[r2SCAN meta-GGA] Sc4GeSe2S (space group P2/m): Vzz(Ge) = -0.51 ×10²¹ V/m², quadrupole asymmetry parameter for germanium = 0.51, absolute value of the nuclear quadrupole coupling constant of germanium = 2.44 MHz, highest nuclear quadrupole resonance frequency of germanium = 0.397 MHz, Vzz(S) = -0.70 ×10²¹ V/m², quadrupole asymmetry parameter for sulfur = 0.18
[r²SCAN+rVV10] Pm-3m SrTiO3(100) with a Pbam Bi2Al4O9(001) overlayer, lattice match 2: W_sep = 0.983 J/m², minimum atom–atom distance between film and substrate = 2.01 Å, dipole-induced potential shift at the interface = -1.05 eV
[r2SCAN meta-GGA] ZrFeIrGa (space group F-43m): 4s orbital population per Ga atom (occupied states) = 1.2, EF-referenced center of mass of the occupied Ga 4s partial DOS = -7.53 eV, 4p orbital population per Ga atom (occupied states) = 2.5, EF-referenced center of mass of the occupied Ga 4p partial DOS = -3.58 eV
[r2SCAN meta-GGA] Hf2ZrIrCu2Al3 (space group Amm2), 193Ir Mössbauer spectrum: isomer shift (IS) at the Ir site relative to Ir metal = 1.39 mm/s